Computed values

When Mg₂AlTi₃S₈ in R3̄m is calculated with hybrid DFT (HSE06), the calculated band gap is 1.37 eV.
We ran r2SCAN + SOC on Sr₂ScTaS₆ in P2₁/c (remark: The undoped crystal's own electrons and holes change the coefficient by 10 μV/K or more up to 10¹⁸ per cm³ at 900 K, and the second set's often at heavier doping and lower temperature too. Those values hang on the gap, and on giving electrons and holes the same relaxation time. r2SCAN usually makes a gap too narrow. HSE06 gives these bands a gap of 1.62 eV) and found that its undoped Seebeck coefficient with scattering by density of states (600 K) is 31 μV/K and its undoped Seebeck coefficient with scattering by density of states (900 K) is -209 μV/K.
We ran hybrid DFT (HSE06) on Sr₄SbTe₂Cl (1 0 0) in I4/mmm (13.0-Å-thick slab) and found that its surface energy is 0.31 J/m2.
When KScHBP₂O₉ in P1̄ is calculated with DFT (r2SCAN), the electron Frohlich coupling is 13.9, the hole Frohlich coupling is 8.83 and the mean longitudinal polar phonon is 73 meV.
We ran derived from HSE06, and from the study of self-trapping (r2SCAN, with the carrier's self-interaction removed), with any spin-orbit correction on monoclinic aluminium niobate and found that its calculated band gap, with any spin-orbit shift, less the depth of the self-trapped electron's level is 3.92 eV.
When Sc₃Pt₂In₃ (213̄0) in P6̄2m is calculated with DFT (r2SCAN), the surface energy is 1.38 J/m2.
We ran r2SCAN+rVV10 with HSE06 band edges on substitutional Sb on the Se site (Sb_Se) in zirconium triselenide (ZrSe₃) in P2₁/m (Wyckoff position 2e at (0.61, 0.25, 0.83)) and found that its zero phonon line (hole capture at charge -1) is 0.72 eV, its relaxation energy (hole capture at charge -1) is 0.17 eV, its mean phonon energy (hole capture at charge -1) is 22 meV, its lower bound on the Huang Rhys factor (hole capture at charge -1) is 7.8, its classical barrier to nonradiative capture (hole capture at charge -1) is 0.45 eV and its emission peak if radiative (hole capture at charge -1) is 0.55 eV.
When PbAsO₂F in Cmcm is calculated with DFT (r2SCAN), the electron mass (along c) is 0.35 m_e, the electron mass (along a) is 0.42 m_e and the electron mass (along b) is 2.0 m_e.
We ran DFT (PBEsol) on substitutional Ga on the Si site (Ga_Si) in HfWSi in Pnma (1/8 substitution) and found that its substitution energy is 0.83 eV.
We ran DFT (r2SCAN) on LiAg₂RuF₈ in P2/m and found that its net moment is 0.25 μB/atom.
We ran r2SCAN+rVV10 on C₄H₇ClN₂Na₂O₄S in Imma and found that its field gradient Vzz (Na) is -0.59 ×10²¹ V/m², its field gradient's asymmetry (Na) is 0.60, its quadrupole coupling size (Na) is 1.47 MHz, its highest NQR line (Na) is 0.779 MHz, its field gradient Vzz (N) is -6.14 ×10²¹ V/m² and its field gradient's asymmetry (N) is 0.41.
When strontium sulfite (SrSO₃) in P2₁/m is calculated with DFT (r2SCAN), the electron Frohlich coupling is 4.21, the electron polaron binding is 199 meV, the electron polaron mass is 3.0 m_e, the hole Frohlich coupling is 6.52 and the mean longitudinal polar phonon is 45 meV.
We ran DFT-LDA on the (001) surface of MgV4S8 in F-43m (9.7 Å film) and found that its largest spin moment on one atom is 1.610 μB.
We ran HSE06 + SOC on holes in CuZn₂AlTe₄ in I4̄2m and found that its Seebeck coefficient at 900 K (doping 1e+18 per cm³) is 616 μV/K, its Seebeck coefficient at 900 K (doping 1e+19 per cm³) is 418 μV/K, its Seebeck coefficient at 900 K (doping 1e+20 per cm³) is 230 μV/K and its Seebeck coefficient at 900 K (doping 1e+21 per cm³) is 91 μV/K.
When InLaCuGa₂ in I4̄m2 is calculated with LAK (remark: doubtful: it includes the strain energy of another functional's geometry), the energy of formation is -0.50 eV/atom.
We ran hybrid DFT (HSE06) on the C interstitial (Cᵢ) in amorphous lanthanum-silicon-oxygen (18.2 at.% La, 18.2 at.% Si and 63.6 at.% O) (remark: this method failed its lab check; a learned potential made the glass) and found that its standard deviation over sites of the transition level above valence band (-2/-4) is 0.39 eV, its standard deviation over sites of the transition level above valence band (+2/-1) is 0.39 eV, its standard deviation over sites of the transition level above valence band (-1/-4) is 0.36 eV and its standard deviation over sites of the transition level above valence band (+2/-2) is 0.46 eV.
We ran DFT (r2SCAN) on HfSe in P6₃/mmc and found that its elastic constant C33 is 259.3 GPa, its elastic constant C44 is 139.1 GPa, its Poisson's ratio (Hill average) is 0.234, its longitudinal speed of sound in a polycrystal is 4.763 km/s, its transverse speed of sound in a polycrystal is 2.806 km/s and its elastic Debye temperature is 346.3 K.
When K₄Cu₃O₂(BO₃) in P2₁/m (temperature: 300) is calculated with Boltzmann equation in the hybrid HSE06, the mean width of the phonons, as a share of their frequency, at 300 K by the Boltzmann equation in HSE06 is 9.19 %.
We ran DFT (r2SCAN) on hurlbutite (CaBe₂(PO₄)₂) and found that its elastic constant (C11) is 179 GPa, its elastic constant (C12) is 57.1 GPa, its elastic constant (C13) is 63.5 GPa, its elastic constant (C22) is 194 GPa, its elastic constant (C23) is 62.6 GPa and its elastic constant (C33) is 118 GPa.
When HoPdSn in P6̄2m is calculated with DFT (r2SCAN), the elastic constant (C11) is 172 GPa, the elastic constant (C12) is 67.7 GPa, the elastic constant (C13) is 84.7 GPa, the elastic constant (C33) is 137 GPa and the elastic constant (C44) is 59.9 GPa.
When CuMoO4 in Cmcm is calculated with r2SCAN+U+rVV10, the largest atomic moment is 0.70 μB, the magnetisation is 0.00 T and the lead of parallel spins over the best other order is -4 meV per magnetic atom.
We ran DFT (r2SCAN) on SrGe₂P₂ in P4₂mc and found that its energy of formation is -0.57 eV/atom.
We ran DFT (r2SCAN) on LiNiGa₂ in Fm3̄m and found that its phonon-limited resistivity at 300 K is 7.2 μΩ cm.
We ran r2SCAN+U on BaMnAlF₇ in C2/c (at a temperature of 300 K) and found that its median free path (heat carriers) is 7.5 nm, its median speed (heat carriers) is 2.2 km/s and its median lifetime (heat carriers) is 3.3 ps.
When Mn₇Fe in Im3̄m is calculated with the RPA on formation and cohesion (on r2SCAN's orbitals) (remark: from α-Mn), the formation energy by the RPA is 0.089 eV per atom.
We ran r2SCAN+U on CsBa₂Fe₂F₁₁ in I4/mmm and found that its quadrupole coupling size (Ba) is 8.95 MHz, its highest NQR line (Ba) is 4.48 MHz, its field gradient Vzz (Fe) is 1.88 ×10²¹ V/m² and its field gradient's asymmetry (Fe) is 0.00.
We ran r2SCAN+U on Rb2UCl6 in P21/c and found that its site moments (U) is 1.88 μB.
When substitutional Na on the Sr site (Na_Sr) in rock-salt strontium selenide in Fm3̄m is calculated with r2SCAN+rVV10 with HSE06 band edges (remark: further charges may be stable), the unpaired electrons (charge 0) is 1 and the unpaired electrons (charge -1) is 0.00.
We ran DFT (r2SCAN) on a neutral O monovacancy (V_O) in tristrontium silicate (Sr₃SiO₅) in P4/ncc (Wyckoff site 16g, x = 0.09, y = 0.65, z = 0.41, oxygen-rich environment) and found that its unrelaxed formation energy is 6.45 eV and its change of net moment is 0.0 μB.
When CaTeO3 in Pca21 is calculated with r2SCAN+rVV10, the exfoliation energy is 22.6 meV/Å², the exfoliation energy is 59 meV/atom and the layer ionisation energy is 5.97 eV.
When MgMnHfSe₄ in Imma is calculated with DFT (r2SCAN), the electrons per atom (filled shells, Mn 3d) is 5.3, the band centre from the valence band top (filled shells, Mn 3d) is -3.07 eV, the electrons per atom (filled shells, Hf 5d) is 2.5, the electrons per atom (filled shells, Se 4p) is 4.9 and the band centre from the valence band top (filled shells, Se 4p) is -3.08 eV.
When Rb₃PaU₃Se₈ in R3̄m is calculated with r2SCAN+rVV10, the nearest neighbours (Pa–Se) is 2.89 Å, the nearest neighbours (U–Se) is 2.95 Å and the nearest neighbours (Rb–Se) is 3.43 Å.